Calculated properties

Y4Ga2O9 (P21/c) by r²SCAN => volume of the conventional unit cell (Z = 4) 841.2 Å³, volume per atom 14.02 Å³
SiBr$_4$ (#121) by r²SCAN+D3(BJ) => volume of the conventional unit cell 340.3 Å³, number of formula units Z 2
PbCd$_4$Te$_5$ (#44) by r²SCAN => volume of the conventional unit cell (20 atoms) 750.8 Å³, volume per atom 37.54 Å³
NaVO(PO4) (Pnma) by r²SCAN+U => volume of the conventional unit cell 363.8 Å³, number of atoms in the cell 32
Mg$_2$Fe$_{10}$As$_3$P (#5) by MACE-MPA-0 (machine-learned potential) (remark: doubtful: it relaxed to a cell whose proportions differ from the given one's by over 8%) => volume of the conventional unit cell 424.1 Å³, number of formula units Z 2
ZrTi$_3$O$_8$ (#21) by PET-OMat-S (machine-learned potential) => volume of the conventional unit cell 298.5 Å³, number of formula units Z 2
hexagonal CuSe by r²SCAN+D3(BJ) => volume of the conventional unit cell 234.0 Å³, number of atoms in the cell 12
Hf2CoNi3Si4 (C222) by PBE => volume of the conventional unit cell (20 atoms) 271.7 Å³, volume per atom 13.59 Å³
B$_5$PAs$_2$Sb$_2$ (#119) by vdW-DF => volume of the conventional unit cell 319.9 Å³, number of formula units Z 2
B₆Sc₂Zn (P6/mmm, no. 191) by PBEsol => volume of the conventional unit cell (9 atoms) 85.32 Å³
Mn$_5$Ge$_3$ (#193) by r²SCAN => volume of the conventional unit cell 224.0 Å³, number of atoms in the cell 16
TlMnCrI$_6$ (#149) by r²SCAN+U+rVV10 => volume of the conventional unit cell (9 atoms) 341.2 Å³
CaMgGa (#189) by r²SCAN => volume of the conventional unit cell 218.2 Å³, number of atoms in the cell 9
Bi4SeTe5 (Cm) by PBE+D3(BJ) => volume of the conventional unit cell 636.9 Å³, number of formula units Z 2
Ti3Ru3Ir2PtSn3 (Imm2) by r²SCAN => volume of the conventional unit cell (Z = 2) 376.4 Å³
tetragonal perovskite BaTiO$_3$ by SevenNet-l3i5 (machine-learned potential) => volume of the conventional unit cell (5 atoms) 67.28 Å³